First-principles data

KMnF4 [P21/c] by r2SCAN+U -> magnetic moment 0.67 μB per atom
FInS4Sb2 [C2/m], holes by HSE06+SOC -> maximum power factor divided by relaxation time at 300 K 8.2 ×10¹⁰ W/(m K² s), maximum power factor divided by relaxation time at 600 K 16 ×10¹⁰ W/(m K² s), maximum power factor divided by relaxation time at 900 K 26 ×10¹⁰ W/(m K² s)
Al3Cu4Ga6Ni2 [P4/mmm] by r2SCAN -> K0 113 GPa
FeO7P2 [P-1] by r2SCAN+U -> largest sphere-integrated spin magnetic moment 4.03 Bohr magnetons
Cu11O6 [P21/c] by r2SCAN -> largest atomic magnetic moment 0.56 Bohr magnetons, spontaneous magnetization 0.00 T, unsigned degree of spin polarisation at EF 0.00 %, energy of the lowest non-ferromagnetic order relative to the ferromagnetic state -48 meV per magnetic atom
CdClLiSe [R3m] by PBEsol -> formation energy -1.12 eV atom⁻¹
LaO9V3 [P21/m] by HSE06 -> theoretical Eg^dir 4.22 eV
AlGa3O6 [P-1], Al self-interstitial, in the growth that favours it most by r2SCAN with HSE06 band edges (remark: further charges may be stable) -> defect formation energy at the valence band maximum (q = +3) -4.82 eV
BBr5Sc4 [C2/m] by r2SCAN -> EFG tensor eigenvalue Vzz for B -0.24 ×10²¹ V/m², B-site field-gradient asymmetry parameter 0.14, unsigned quadrupole coupling constant (QCC) of B 0.231 MHz, highest nuclear quadrupole resonance frequency of boron 0.116 MHz
Hf4La3N3 [P-3] by r2SCAN -> mass density 9.53 g/cm^3, formation energy ΔEcp relative to the most competing phases 52 meV atom⁻¹, E_coh per atom 6.30 eV atom⁻¹, DOS at EF 0.56 per eV per atom
NiSbY [P63mc] by r2SCAN -> mean Bader charge on yttrium atoms 1.63 e, mean Bader charge on nickel atoms -0.63 e, mean Bader charge on antimony atoms -1.00 e
AgAuGa4In2La2 [C2], +1.6% biaxial strain in the (001) plane by PBEsol -> lowest q = 0 optical phonon frequency ν_opt (minus sign if imaginary) 43.65 cm-1
CuTi2S4 [R-3m] by r2SCAN -> resistivity–mean free path product along the worst axis 59.9 ×10⁻¹⁶ Ω m², degree of transport spin polarisation 73 %
Al6Cu3Ni2Pt [I4mm] by PET-OMat-S (machine-learned potential) -> formation energy -0.48 eV atom⁻¹
Bi3In8P5 [I-4m2] by PBEsol -> polycrystalline shear wave velocity 1.846 km/s, elastic-constant Debye temperature TD 198.9 K
(121) perovskite GdNiO3 surface [Pnma] by PET-MAD -> adsorption energy of intact H2O from a machine-learned potential, with geometries optimized by the same potential -1.10 eV
BiMgVO5 [P21/c], Bi vacancy, in the growth that favours it most by r2SCAN with HSE06 band edges (remark: further charges may be stable) -> defect formation energy at the valence band maximum (q = -3) 10.05 eV
cotunnite-type BaBr2 by PET-MAD (a learned potential that was trained on r2SCAN), at its own relaxed structure and not DFT's -> formation energy -2.56 eV atom⁻¹ [experimental value: formation enthalpy = -758 kJ/mol (PbCl2 type)]
Ca2InPN4 [Pmn21] by r2SCAN (remark: doubtful) -> average electronic part of the relative permittivity 5.243, directionally averaged long-wavelength refractive index 2.290
Ruddlesden-Popper Ca3O7Ti2 by r2SCAN -> elastic tensor component C11 265 GPa, elastic tensor component C12 128 GPa, elastic tensor component C13 119 GPa, elastic tensor component C22 249 GPa, elastic tensor component C23 97.2 GPa, elastic tensor component C33 224 GPa
Ni2AgCuIn8 [P422] by r2SCAN -> atomic volume 19.6 A^3/atom
tetragonal PbTiO3(100) grown on RbHgF3(100) by r2SCAN+rVV10 -> interfacial work of separation 1.57 J m-2, closest atomic contact across the interface 1.90 Å, dipole-induced potential shift at the interface 0.117 eV
tetragonal S2Si, As-for-Si substitution by the study of a defect (r2SCAN, against HSE06's band edges) -> ΔEf of the defect at midgap under optimal growth conditions for its formation 1.18 eV
La3PdAl3Si2 [P-62m] by PBEsol -> DOS within ~0.2 eV of EF 0.508 states/eV per atom, shear modulus (VRH average) 44.47 GPa, polycrystalline Young's modulus (Hill) 112.9 GPa, C11 113.3 GPa, C12 59.87 GPa, C13 60.28 GPa